We ran DFT-HSE06 on rhombohedral Ba2BiNbO6 (space group R-3, No. 148) and found that its unit-cell volume (hexagonal axes) is 469.2 Å³ and its number of formula units Z is 3. We ran MACE-MPA-0 (machine-learned potential) on YVN2 (space group P63/mmc) and found that its unit cell volume is 89.83 Å³ and its number of atoms in the cell is 8. When monoclinic HfS8Ti2Zr (space group P2/m, No. 10) is calculated with PBE+D3(BJ), the unit cell volume is 238.5 Å³ and the number of formula units Z is 1. We ran DFT-r2SCAN on orthorhombic Cs3Hf2O6Tl (space group Ama2, No. 40) and found that its unit cell volume (Z = 4) is 1015 Å³. When rhombohedral Ba2Ga6NiRh (space group R-3m, No. 166) is calculated with DFT-r2SCAN, the cell volume V (hexagonal axes) is 643.2 Å³, the number of atoms in the cell is 30 and the volume per atom is 21.44 Å³. We ran PET-OMAD-S (machine-learned potential) on Ruddlesden–Popper Cl2Cs2I2Pb and found that its unit cell volume (Z = 2) is 597.0 Å³. When monoclinic Ge4La3Pt2 (space group C2/m, No. 12) is calculated with DFT-PBEsol, the unit cell volume is 405.0 Å³ and the number of atoms in the cell is 18. We ran DFT-PBEsol on CrB-type CaSi (space group Cmcm) and found that its unit-cell volume (8 atoms) is 184.1 Å³ and its volume per atom is 23.02 Å³. When rhombohedral Ti (space group R-3m, No. 166) is calculated with DFT-r2SCAN, the volume of the conventional unit cell (hexagonal axes, 9 atoms) is 156.3 Å³. We ran MACE-MPA-0 (machine-learned potential) on monoclinic MgO3Si (space group C2/m, No. 12) and found that its unit-cell volume (20 atoms) is 208.4 Å³. We ran DFT-r2SCAN on triclinic Co4Ni2Pd3Pt3 (space group P1, No. 1) and found that its unit-cell volume (12 atoms) is 158.9 Å³. We ran r2SCAN+U on triclinic Cu2O8Pd3 (space group P-1, No. 2) and found that its volume of the unit cell is 158.9 Å³, its number of atoms in the cell is 13 and its volume per atom is 12.22 Å³.